[PBE] δ1-MoN: unit-cell volume = 20.36 Å³, number of formula units Z = 1, volume per atom = 10.18 Å³
[PBEsol] Cd2 O6 Sn1 Zr1 (space group P4/mmm): unit-cell volume (Z = 1) = 133.2 Å³, volume per atom = 13.32 Å³
[PBE+D3(BJ)] Br1 N1 Ta1 (space group P-3m1): unit-cell volume (12 atoms) = 208.1 Å³
[r2SCAN+rVV10] C11H17ClO3Pd (space group P-1): unit-cell volume = 621.1 Å³, number of formula units Z = 2
[r2SCAN] Cu1 Gd1 O1 Se1 (space group P4/nmm): unit-cell volume = 133.6 Å³, number of formula units Z = 2
[r2SCAN] I1 K1 O3 (space group Pna21): unit-cell volume = 358.2 Å³, number of atoms in the cell = 20
[LDA] Pb7 Sn3 (space group C2/m): unit-cell volume (20 atoms) = 566.8 Å³, volume per atom = 28.34 Å³
[r2SCAN] Ni1 Pd1 Te1 (space group P21/m): unit-cell volume = 100.1 Å³, number of atoms in the cell = 6
[PBE] Ge2 Hf1 Ti1 (space group Pmma): unit-cell volume = 141.1 Å³, number of formula units Z = 2
[LDA] Al5 Ga1 P6 (space group Pmm2): unit-cell volume (12 atoms) = 239.5 Å³, volume per atom = 19.96 Å³
[r2SCAN] B1 CaO: unit-cell volume = 111.2 Å³, number of atoms in the cell = 8
[MACE-MPA-0 (machine-learned potential)] CsCl-type MnRh: unit-cell volume = 28.30 Å³, number of formula units Z = 1
[PET-OMat-S (machine-learned potential)] Cu4 P1 Si1 (space group R-3m): unit-cell volume (hexagonal axes, 18 atoms) = 250.0 Å³
[r2SCAN] GdFe3(BO3)4 (space group R32): unit-cell volume (hexagonal axes, Z = 3) = 600.6 Å³, volume per atom = 10.01 Å³
[PET-OMat-S (machine-learned potential)] Ti1 Zr1 (space group Pm-3m): unit-cell volume = 40.00 Å³, number of formula units Z = 1
[r2SCAN] Ca3 Mn1 Ni8 (space group R3m): unit-cell volume (hexagonal axes, Z = 3) = 524.2 Å³